1. sodium ferrite in No. 194: r²SCAN+U with the gap of HSE06, with independent particles 248 nm k value of the film 0.75, thin-film refractive index (n) at λ = 248 nm 2.38